Calculated properties

With DFT-r2SCAN, we obtain for SnTaCs3P4 in Cmm2 a unit cell volume of 686.3 Å³, a number of formula units Z of 2 and a volume per atom of 38.13 Å³.
With r2SCAN+rVV10, we obtain for GaSiO3 in P-31m a unit cell volume (10 atoms) of 113.5 Å³.
Calculations on SnCe2O6 in P-3m1 with MACE-MPA-0+D3(BJ) (machine-learned potential) yield a conventional cell volume (Z = 1) of 113.7 Å³.
With SevenNet-l3i5 (machine-learned potential), we obtain for NiAs-type magnesium telluride a conventional cell volume (4 atoms) of 107.0 Å³ and a volume per atom of 26.75 Å³.
With DFT-HSE06, we obtain for GaScAg2Se2Te2 in C2 a unit cell volume (16 atoms) of 470.4 Å³.
With DFT-PBEsol, we obtain for Be4Se3S in P-43m a cell volume of 129.6 Å³ and a number of formula units Z of 1.
With DFT-r2SCAN, we obtain for PtNi2Sr in R-3m a volume of the unit cell (hexagonal axes, Z = 3) of 233.2 Å³ and a volume per atom of 19.43 Å³.
Calculations on FeCr2 in P-3m1 with MEAM (force field) yield a unit cell volume of 35.70 Å³ and a number of atoms in the cell of 3.
With DFT-r2SCAN, we obtain for Al2GaN2P in Cm a unit cell volume of 327.2 Å³ and a number of atoms in the cell of 24.
With GFN1-xTB (tight binding), we obtain for GaAlP2 in P2/m a unit cell volume of 184.3 Å³, a number of formula units Z of 2 and a volume per atom of 23.03 Å³.
Calculations on HfAuAl in P-6m2 with r2SCAN+rVV10 yield a unit cell volume of 53.46 Å³ and a number of atoms in the cell of 3.
With r2SCAN+rVV10, we obtain for K2HgCdBr6 in R3 a unit cell volume (hexagonal axes) of 946.5 Å³ and a number of formula units Z of 3.
Calculations on Al4Ag2Te7 in C2 with DFT-r2SCAN yield a unit-cell volume of 820.3 Å³, a number of formula units Z of 2 and a volume per atom of 31.55 Å³.
With r2SCAN+rVV10, we obtain for C11H12N4O in P-1 a cell volume (56 atoms) of 498.4 Å³.
With DFT-HSE06, we obtain for ZnAuCu3 in C2/c a unit-cell volume of 272.1 Å³ and a number of formula units Z of 4.
Calculations on Ni3GeS4 in Pmm2 with DFT-r2SCAN yield a unit cell volume of 132.9 Å³, a number of atoms in the cell of 8 and a volume per atom of 16.61 Å³.
With PBE+D3(BJ), we obtain for bismuth telluroiodide in P3m1 a unit-cell volume (3 atoms) of 111.2 Å³.
With PET-OMat-S+D3(BJ) (machine-learned potential), we obtain for antimony triselenide in P-3m1 a conventional cell volume of 134.7 Å³ and a number of formula units Z of 1.
With r2SCAN+rVV10, we obtain for Sn16Zn8Cd7IrSb32 in P-4 a volume of the unit cell (64 atoms) of 2076 Å³.
Calculations on CdHgTe2 in I-42d with DFT-PBEsol yield a unit cell volume of 549.3 Å³ and a number of formula units Z of 4.
Calculations on IrMo2Nb in Ama2 with DFT-HSE06 yield a conventional cell volume (16 atoms) of 250.6 Å³.
Calculations on ordered AgAl0.25Ga0.75S2 in C2 with DFT-r2SCAN yield a unit cell volume of 685.0 Å³ and a number of atoms in the cell of 32.
With DFT (LDA), we obtain for ZnCd2MgTe3S in Cm a volume of the unit cell of 464.5 Å³ and a number of formula units Z of 2.
With DFT-r2SCAN, we obtain for Pt2YCa in Amm2 a unit cell volume (Z = 2) of 179.1 Å³.
With SCAN, we obtain for Si in Pm-3m a conventional cell volume of 15.90 Å³ and a number of atoms in the cell of 1.
With r2SCAN+U+rVV10, we obtain for ReMoTlO7 in Cmc21 a unit-cell volume (Z = 4) of 582.8 Å³.
Calculations on NaLiFeCl5 in C2/c with r2SCAN+U+rVV10 yield a volume of the unit cell of 764.2 Å³ and a number of formula units Z of 4.
Calculations on Cr2IrSbO8 in Cmmm with MACE-MPA-0 (machine-learned potential) yield a cell volume (24 atoms) of 264.5 Å³.
With DFT-PBEsol, we obtain for silver diphosphide in P21/c a cell volume V of 219.2 Å³, a number of formula units Z of 4 and a volume per atom of 18.26 Å³.
Calculations on Sc2HfN3 in Immm with DFT-HSE06 yield a volume of the conventional unit cell (Z = 2) of 136.1 Å³.
Calculations on In3GaAl3Sb7 in R3m with MACE-MPA-0 (machine-learned potential) yield a unit cell volume (hexagonal axes, 42 atoms) of 1363 Å³.
With MACE-MPA-0 (machine-learned potential), we obtain for AgMo in Pmma a unit cell volume of 66.45 Å³, a number of atoms in the cell of 4 and a volume per atom of 16.61 Å³.